First-principles data

[r2SCAN] CrTi3O8 [Pmmm, no. 47]: cell volume V = 122.5 Å³, number of formula units Z = 1
[PBEsol] Au3Ag2In2Sn3 [Pm, no. 6]: volume of the conventional unit cell (Z = 1) = 218.1 Å³
[PET-OMat-S (machine-learned potential)] RbAgI2 [P-3m1, no. 164]: unit cell volume (Z = 1) = 155.2 Å³, volume per atom = 38.80 Å³
[PBEsol+U] Y2Ni2GeSi [P-6m2, no. 187]: conventional cell volume = 104.7 Å³, number of formula units Z = 1
[vdW-DF2] K2SCl4 [I4/mmm, no. 139]: cell volume = 419.5 Å³, number of atoms in the cell = 14, volume per atom = 29.97 Å³
[HSE03] La2CrCoO6 [R-3, no. 148]: cell volume (hexagonal axes) = 352.4 Å³, number of formula units Z = 3
[PBE+U] Y2Mn3Sb3O14 [C2/m, no. 12]: unit cell volume = 546.9 Å³, number of atoms in the cell = 44
[PET-OMat-S (machine-learned potential)] Hf4Si3Ge [Pm, no. 6]: cell volume V = 139.9 Å³, number of formula units Z = 1
[r2SCAN] Cs2KAu3Br6 [C2/m]: unit cell volume (Z = 2) = 1258 Å³
[r2SCAN] Na2La2O2I5 [C2/m]: volume of the unit cell = 1361 Å³, number of atoms in the cell = 44, volume per atom = 30.94 Å³
[PBEsol] zinc-blende InBi: unit-cell volume (Z = 4) = 303.9 Å³, volume per atom = 37.98 Å³
[MS2] TlAgSe2 [P-31m]: unit cell volume (Z = 6) = 662.9 Å³
[HSE06] Cu3Ni2AgIn2 [R3m, no. 160]: conventional cell volume (hexagonal axes, 24 atoms) = 345.9 Å³, volume per atom = 14.41 Å³
[PBEsol] Ge [Cmcm, no. 63]: cell volume V = 182.5 Å³, number of atoms in the cell = 8
[PBEsol] AuCu2I3 [P3m1, no. 156]: unit cell volume (12 atoms) = 343.4 Å³
[HSE06] NaCaInAs2 [Cmc21, no. 36]: conventional cell volume = 487.8 Å³, number of formula units Z = 4
[PBEsol] ordered AgAl0.25Ga0.75Se2 [C2, no. 5]: volume of the unit cell (32 atoms) = 775.6 Å³, volume per atom = 24.24 Å³
[r²SCAN+rVV10] ZnSnSb2 [Pmma]: unit-cell volume = 249.0 Å³, number of atoms in the cell = 8
[r²SCAN+U] NiTaO4 [I41md, no. 109]: volume of the conventional unit cell (24 atoms) = 257.5 Å³
[AM05] ordered Mg0.5Zn0.5Te [P3m1, no. 156]: cell volume = 123.5 Å³, number of atoms in the cell = 4
[HSE06] spinel Ni2GeO4: cell volume = 557.2 Å³, number of atoms in the cell = 56
[r²SCAN+rVV10] GdErCl6 [C2, no. 5]: volume of the conventional unit cell = 478.7 Å³, number of atoms in the cell = 16, volume per atom = 29.92 Å³
[r2SCAN] ZrPtGa2 [Cmcm, no. 63]: cell volume V = 268.7 Å³, number of formula units Z = 4, volume per atom = 16.80 Å³
[r2SCAN] La2ThPt3Ge3 [Amm2, no. 38]: volume of the unit cell = 409.5 Å³, number of atoms in the cell = 18